Simulation summary

When tetragonal KCoO2 (space group P4_12_12) is calculated with DFT (r2SCAN), the cell volume V (16 atoms) is 243.0 Å³ and the volume per atom is 15.19 Å³.
We ran DFT (r2SCAN) on orthorhombic Zr2AlSi2 (space group Immm) and found that its cell volume V (10 atoms) is 171.7 Å³ and its volume per atom is 17.17 Å³.
We ran r2SCAN+rVV10 on hexagonal SnNbSe2 (space group P6_3/mmc) and found that its cell volume V (8 atoms) is 186.6 Å³.
We ran r2SCAN+D4 on rhombohedral As3Se2 (space group R-3m) and found that its cell volume V (hexagonal axes) is 340.2 Å³ and its number of atoms in the cell is 15.
We ran r2SCAN+rVV10 on monoclinic Hf(TeO3)2 (space group P2_1/c) and found that its cell volume V is 322.6 Å³ and its number of formula units Z is 2.
We ran DFT (r2SCAN) on Li2SnN2 (space group P-3m1) and found that its cell volume V is 49.94 Å³, its number of atoms in the cell is 5 and its volume per atom is 9.987 Å³.
When orthorhombic ZnGeN2 is calculated with DFT (PBEsol), the cell volume V is 181.2 Å³ and the number of atoms in the cell is 16.
We ran r2SCAN+rVV10 on Sr2IrPdN2 (space group Pmmm) and found that its cell volume V is 111.1 Å³, its number of atoms in the cell is 6 and its volume per atom is 18.52 Å³.
When YInN2 (space group P4/mmm) is calculated with DFT (r2SCAN), the cell volume V (4 atoms) is 55.12 Å³ and the volume per atom is 13.78 Å³.
We ran DFT (r2SCAN) on tetragonal SrCu2(BO3)2 (space group I-42m) and found that its cell volume V is 540.8 Å³, its number of atoms in the cell is 44 and its volume per atom is 12.29 Å³.
We ran MACE-MPA-0 (machine-learned potential) on Ge2CO6 (space group C2) and found that its cell volume V (Z = 2) is 211.3 Å³.
We ran PET-MAD-S 1.6 (machine-learned potential) on rhombohedral In4GaSb3As2 (space group R3m) and found that its cell volume V (hexagonal axes) is 931.5 Å³ and its number of atoms in the cell is 30.
We ran DFT (PBEsol) on rhombohedral Li4SrSb2 (space group R-3m) and found that its cell volume V (hexagonal axes) is 471.8 Å³ and its number of atoms in the cell is 21.
We ran optPBE-vdW on tetragonal MgSc2Se4 (space group I-4) and found that its cell volume V (Z = 2) is 419.3 Å³ and its volume per atom is 29.95 Å³.
We ran DFT (PBEsol) on orthorhombic TaVGe (space group Imma) and found that its cell volume V is 176.8 Å³, its number of formula units Z is 4 and its volume per atom is 14.73 Å³.
When cubic Ga4As3Bi (space group P-43m) is calculated with SCAN0, the cell volume V is 194.1 Å³ and the number of atoms in the cell is 8.
When monoclinic Cu2P2O7 (space group P2_1/c) is calculated with DFT (PBEsol), the cell volume V (22 atoms) is 238.9 Å³.
We ran r2SCAN+rVV10 on tetragonal Ag2VSe4 (space group P-42m) and found that its cell volume V (7 atoms) is 188.9 Å³.
We ran PET-OMAD-S (machine-learned potential) on CdSnAs2 (space group Aem2) and found that its cell volume V is 899.5 Å³ and its number of formula units Z is 8.
We ran r2SCAN+rVV10 on monoclinic Sr2Rh2Sb (space group C2/c) and found that its cell volume V is 477.8 Å³ and its number of atoms in the cell is 20.
We ran GFN1-xTB (tight binding) on BC8 Ge and found that its cell volume V (16 atoms) is 361.1 Å³.
When Sr4Bi2O (space group I4/mmm) is calculated with DFT (r2SCAN), the cell volume V (14 atoms) is 443.1 Å³.
We ran SevenNet-l3i5 (machine-learned potential) on orthorhombic TiCoNi2Al2 (space group Amm2) (remark: doubtful: it relaxed to a cell whose proportions differ from the given one's by over 8%) and found that its cell volume V (12 atoms) is 147.5 Å³.
We ran optB88-vdW on CdI2-type TiCl2 (space group P-3m1) and found that its cell volume V (Z = 1) is 61.56 Å³.
We ran DFT (r2SCAN) on orthorhombic HfTiN (space group Pmn2_1) and found that its cell volume V (6 atoms) is 82.98 Å³ and its volume per atom is 13.83 Å³.
When monoclinic Mn11CrSe12 (space group C2/m) is calculated with hybrid DFT (HSE06), the cell volume V (Z = 2) is 969.1 Å³.
We ran DFT (r2SCAN) on ZrIrNi (space group P21/m) and found that its cell volume V (Z = 2) is 95.15 Å³.
When cubic BaIrIn3 (space group Pm-3m) is calculated with DFT (r2SCAN), the cell volume V is 140.3 Å³ and the number of atoms in the cell is 5.
When NbW8 (space group I4/mmm) is calculated with DFT (PBEsol), the cell volume V (Z = 2) is 285.5 Å³ and the volume per atom is 15.86 Å³.
When orthorhombic CuPdSn8 (space group C222) is calculated with HISS, the cell volume V (20 atoms) is 473.2 Å³.
When tetragonal Pb2CuTeO6 (space group I4/m) is calculated with r2SCAN+rVV10, the cell volume V (20 atoms) is 255.4 Å³ and the volume per atom is 12.77 Å³.
We ran PW91 on Cu and found that its cell volume V (4 atoms) is 48.12 Å³.